According to r2SCAN, monoclinic InAuS (space group P2<sub>1</sub>/c, No. 14) has a constant-volume heat capacity at 50 K of 28.8 J/(mol K), a constant-volume heat capacity at 100 K of 49.5 J/(mol K), a constant-volume heat capacity at 200 K of 65.7 J/(mol K), a constant-volume heat capacity at 298 K of 70.5 J/(mol K), a constant-volume heat capacity at 600 K of 73.8 J/(mol K) and a constant-volume heat capacity at 1000 K of 74.4 J/(mol K). According to r2SCAN+rVV10, Rb4HgBi2 (space group R-3m) has a constant-volume heat capacity at 50 K of 135.8 J/(mol K), a constant-volume heat capacity at 100 K of 162.4 J/(mol K), a constant-volume heat capacity at 200 K of 171.5 J/(mol K), a constant-volume heat capacity at 298 K of 172.9 J/(mol K), a constant-volume heat capacity at 600 K of 174.3 J/(mol K) and a constant-volume heat capacity at 1000 K of 174.3 J/(mol K).